Simulation summary

| Compound | Space group | Theory | Result |
|---|---|---|---|
| Y2NaAgS4 | Pm | DFT (LDA) | cell volume (8 atoms) 174.6 Å³; volume per atom 21.82 Å³ |
| MgRu2O5 | P21/c | DFT (r2SCAN) | cell volume (64 atoms) 653.4 Å³ |
| Cs2CeCl6 | P-3m1 | DFT (r2SCAN) | cell volume (9 atoms) 299.3 Å³ |
| Sr3La2Al2O7(O2)2 | I4/mmm | DFT (r2SCAN) | cell volume 463.7 Å³; number of formula units Z 2; volume per atom 12.88 Å³ |
| Zr3TiO | Pm-3m | SevenNet-l3i5 (machine-learned potential) | cell volume 90.25 Å³; number of formula units Z 1 |
| BeGeP2 | Fdd2 | MACE-MPA-0 (machine-learned potential) | cell volume (Z = 8) 565.8 Å³ |
| cubic perovskite BiAlO3 | Pm-3m | PET-MAD-S 1.6 (machine-learned potential) | cell volume 52.91 Å³; number of formula units Z 1; volume per atom 10.58 Å³ |
| Sn2Sb2Se5 | Pnma | r2SCAN+rVV10 | cell volume 989.3 Å³; number of formula units Z 4 |
| K2Se3 | Cmc21 | r2SCAN+rVV10 | cell volume 597.2 Å³; number of formula units Z 4 |
| GdPtGe2 | Immm | PBE+U | cell volume 640.0 Å³; number of formula units Z 8 |
| HfSiC2 | R3m | PET-OMat-S (machine-learned potential) | cell volume (hexagonal axes, Z = 3) 160.1 Å³; volume per atom 13.34 Å³ |
| W3Cr2MoN6 | R3 | DFT-PBEsol | cell volume (hexagonal axes) 334.9 Å³; number of formula units Z 3 |
| MnCo5Ni2 | I4/mmm | MACE-MPA-0 (machine-learned potential) | cell volume (Z = 2) 178.2 Å³; volume per atom 11.14 Å³ |
| Sc2CoGe2 | C2/m | DFT (r2SCAN) | cell volume (20 atoms) 339.8 Å³ |
| In3P2As | Pmm2 | GFN1-xTB (tight binding) | cell volume (12 atoms) 324.4 Å³ |
| TaAl | Pm-3m | WC | cell volume (Z = 1) 32.74 Å³ |
| CaAg | Cmcm | DFT-PBE | cell volume 219.3 Å³; number of atoms in the cell 8; volume per atom 27.41 Å³ |
| A7 Sb | - | SevenNet-l3i5 (machine-learned potential) | cell volume (hexagonal axes) 192.5 Å³; number of atoms in the cell 6 |
| Mo2RhCo | P4/mmm | r2SCAN+rVV10 | cell volume (Z = 1) 53.95 Å³ |
| Bi2Po2Te | P-3m1 | r2SCAN+D4 | cell volume (Z = 1) 185.4 Å³ |
| α-Nb2C | Pnma | PET-OMATPES (a learned potential that was trained on r2SCAN), at its own relaxed structure and not DFT's | cell volume (Z = 4) 171.0 Å³ |
| Rb2SiCl5F | I4mm | r2SCAN+rVV10 | cell volume 447.8 Å³; number of atoms in the cell 18 |
| FeWCl5 | Ama2 | r2SCAN+U+rVV10 | cell volume 725.2 Å³; number of formula units Z 4 |
| CsBr3 | Pnma | PET-OMat-S+D3(BJ) (machine-learned potential) | cell volume (Z = 4) 631.7 Å³ |